Compound; Symmetry; System; Method; Calculated Eg [eV]
Y₃Ru₂Zn₄; C2/m, #12; -; hybrid DFT (HSE06); 0.0
MoWGe₄; Cmmm, #65; -; hybrid DFT (HSE06); 0.0
Rb₂HOBr; P2₁/m, #11; [001] axis strained uniaxially by -0.5%; DFT (r2SCAN); 4.0
Co₃TeO₆ (tricobalt tellurate); C2/c, #15; -; hybrid DFT (HSE06); 2.8